DFT results

crystal & symmetry & theory & remark & result \\
\hline
C10H6Cd2O10 & C2/c & r²SCAN+rVV10 & - & elastic constant (C46) 2.3 GPa \\
Sr2Ge3O8 & P21/c & r2SCAN & - & elastic constant (C44) 38.3 GPa; elastic constant (C55) 33.3 GPa; elastic constant (C66) 25.5 GPa; elastic constant (C15) 6.5 GPa; elastic constant (C25) -11.1 GPa; elastic constant (C35) -6.2 GPa \\
Sc$_{3}$ZrTi & Amm2 & r2SCAN & - & elastic constant (C44) 37.6 GPa; elastic constant (C55) 23.3 GPa; elastic constant (C66) 45.2 GPa \\
TaRuB & Pbam & r2SCAN & - & elastic constant (C11) 508 GPa; elastic constant (C12) 144 GPa; elastic constant (C13) 275 GPa; elastic constant (C22) 500 GPa; elastic constant (C23) 281 GPa; elastic constant (C33) 347 GPa \\
Ti$_{2}$Ir$_{2}$Sn & P4/mbm & r2SCAN & - & elastic constant (C11) 267 GPa; elastic constant (C12) 182 GPa; elastic constant (C13) 113 GPa; elastic constant (C33) 375 GPa; elastic constant (C44) 78.4 GPa; elastic constant (C66) 66.3 GPa \\
La4AsP2Te & P2/m & r²SCAN+rVV10 & - & elastic constant (C46) 21.4 GPa \\
Sr2AgZnF8 & P-1 & r2SCAN & - & elastic constant (C44) 32.0 GPa; elastic constant (C55) 31.7 GPa; elastic constant (C66) 29.8 GPa; elastic constant (C14) -5.1 GPa; elastic constant (C15) -0.4 GPa; elastic constant (C16) -4.3 GPa \\
MnPtCl$_{6}$ & C2 & r²SCAN+U+rVV10 & - & elastic constant (C11) 47.4 GPa; elastic constant (C12) 17.0 GPa; elastic constant (C13) 8.1 GPa; elastic constant (C22) 49.0 GPa; elastic constant (C23) 6.2 GPa; elastic constant (C33) 25.7 GPa \\
NaHoSe$_{2}$ & R-3m & r²SCAN+rVV10 & - & elastic constant (C11) 103 GPa; elastic constant (C12) 25.6 GPa; elastic constant (C13) 24.1 GPa; elastic constant (C33) 65.4 GPa; elastic constant (C44) 27.7 GPa; elastic constant (C14) 6.9 GPa \\
La$_{3}$Ni$_{2}$PtZn$_{3}$ & P-62m & r2SCAN & - & elastic constant (C11) 106 GPa; elastic constant (C12) 57.4 GPa; elastic constant (C13) 68.0 GPa; elastic constant (C33) 121 GPa; elastic constant (C44) 36.2 GPa \\
Y$_{2}$PdCu$_{3}$Al$_{4}$ & P-4m2 & r2SCAN & - & elastic constant (C11) 154 GPa; elastic constant (C12) 65.7 GPa; elastic constant (C13) 88.8 GPa; elastic constant (C33) 142 GPa; elastic constant (C44) 52.3 GPa; elastic constant (C66) 48.8 GPa \\
ZrNiSb & F-43m & r2SCAN & - & elastic constant (C11) 238 GPa; elastic constant (C12) 80.9 GPa; elastic constant (C44) 51.2 GPa \\
La$_{2}$AgGa$_{3}$ & P3m1 & r2SCAN & - & elastic constant (C11) 122 GPa; elastic constant (C12) 50.2 GPa; elastic constant (C13) 48.7 GPa; elastic constant (C33) 72.4 GPa; elastic constant (C44) 47.7 GPa; elastic constant (C14) -2.1 GPa \\
C₃H₁₀BaNO₉P₃ & No. 2 & r²SCAN+rVV10 & - & elastic constant (C45) -3.1 GPa; elastic constant (C46) -2.3 GPa; elastic constant (C56) 1.6 GPa \\
carlfriesite (CaTe$_{3}$O$_{8}$) & - & r2SCAN & - & elastic constant (C46) -0.7 GPa \\
aktashite (Cu$_{6}$Hg$_{3}$As$_{4}$S$_{12}$) & - & r2SCAN & - & elastic constant (C11) 99.7 GPa; elastic constant (C12) 46.4 GPa; elastic constant (C13) 38.3 GPa; elastic constant (C33) 105 GPa; elastic constant (C44) 21.1 GPa; elastic constant (C14) -6.4 GPa \\
La$_{2}$PtIn$_{8}$ & P4/mmm & r2SCAN & - & elastic constant (C11) 117 GPa; elastic constant (C12) 36.9 GPa; elastic constant (C13) 41.6 GPa; elastic constant (C33) 109 GPa; elastic constant (C44) 31.5 GPa; elastic constant (C66) 33.8 GPa \\
Ag2HgSnSe3S & Cm & r²SCAN+rVV10 & - & elastic constant (C11) 66.8 GPa; elastic constant (C12) 25.7 GPa; elastic constant (C13) 38.8 GPa; elastic constant (C22) 57.8 GPa; elastic constant (C23) 33.9 GPa; elastic constant (C33) 50.6 GPa \\
Sc8PtAg2 & C2/m & r2SCAN & - & elastic constant (C44) 47.8 GPa; elastic constant (C55) 22.3 GPa; elastic constant (C66) 45.5 GPa; elastic constant (C15) -8.0 GPa; elastic constant (C25) 0.3 GPa; elastic constant (C35) -1.7 GPa \\
MgNbRu$_{2}$ & Fm-3m & r2SCAN & - & elastic constant (C11) 328 GPa; elastic constant (C12) 141 GPa; elastic constant (C44) 86.6 GPa \\
GeSiF$_{6}$ & Fmmm & r²SCAN+rVV10 & elastically unstable & elastic constant (C11) 147 GPa; elastic constant (C12) 39.4 GPa; elastic constant (C13) 8.9 GPa; elastic constant (C22) 173 GPa; elastic constant (C23) -0.3 GPa; elastic constant (C33) 20.9 GPa \\
Sr$_{3}$Tl$_{5}$ & Cmcm & r2SCAN & - & elastic constant (C11) 52.5 GPa; elastic constant (C12) 22.2 GPa; elastic constant (C13) 23.7 GPa; elastic constant (C22) 42.6 GPa; elastic constant (C23) 22.1 GPa; elastic constant (C33) 44.3 GPa \\
Na$_{2}$Zn(SeO$_{4}$)$_{2}$·2H$_{2}$O & P-1 & r2SCAN & - & elastic constant (C45) 0.5 GPa; elastic constant (C46) -0.8 GPa; elastic constant (C56) 2.4 GPa \\
Ca2Ir2Ge & C2/c & r2SCAN & - & elastic constant (C46) 2.7 GPa \\
Ag2P2O7 & C2/m & r2SCAN & - & elastic constant (C44) 60.7 GPa; elastic constant (C55) 50.5 GPa; elastic constant (C66) 24.7 GPa; elastic constant (C15) 14.5 GPa; elastic constant (C25) 45.5 GPa; elastic constant (C35) 45.2 GPa \\
Yb$_{5}$Pt$_{2}$ & C2/c & r2SCAN & - & elastic constant (C11) 75.9 GPa; elastic constant (C12) 31.0 GPa; elastic constant (C13) 41.1 GPa; elastic constant (C22) 63.2 GPa; elastic constant (C23) 42.9 GPa; elastic constant (C33) 85.5 GPa \\
FeNiSi$_{2}$ & Cm & r2SCAN & - & elastic constant (C11) 451 GPa; elastic constant (C12) 135 GPa; elastic constant (C13) 137 GPa; elastic constant (C22) 256 GPa; elastic constant (C23) 156 GPa; elastic constant (C33) 353 GPa \\
SrMg$_{5}$In$_{6}$ & Cmmm & r2SCAN & - & elastic constant (C11) 67.9 GPa; elastic constant (C12) 25.6 GPa; elastic constant (C13) 31.2 GPa; elastic constant (C22) 61.0 GPa; elastic constant (C23) 34.1 GPa; elastic constant (C33) 65.3 GPa \\
Sr$_{2}$IrO$_{3}$ & Immm & r2SCAN & - & elastic constant (C44) 62.1 GPa; elastic constant (C55) 51.2 GPa; elastic constant (C66) 44.7 GPa \\
Mn2Ge3O8 & C2/m & r²SCAN+U & - & elastic constant (C11) 260 GPa; elastic constant (C12) 75.5 GPa; elastic constant (C13) 122 GPa; elastic constant (C22) 328 GPa; elastic constant (C23) 131 GPa; elastic constant (C33) 279 GPa \\
Sr2MnCrN4 & Pmmn & r2SCAN & elastically unstable & elastic constant (C44) -23.7 GPa; elastic constant (C55) 52.9 GPa; elastic constant (C66) 68.6 GPa \\
Ba$_{3}$Cu$_{2}$O$_{6}$ & I4/mmm & r2SCAN & - & elastic constant (C11) 162 GPa; elastic constant (C12) 95.8 GPa; elastic constant (C13) 54.5 GPa; elastic constant (C33) 168 GPa; elastic constant (C44) 41.5 GPa; elastic constant (C66) 77.3 GPa \\